Simulation summary

When Cu4MnSc5 (P4/mmm, no. 123) is calculated with r²SCAN, the N(EF) is 0.62 per eV per atom.
We ran r2SCAN+U on CaO8V4 (C2/m, no. 12) and found that its N(EF) is 0.22 per eV per atom.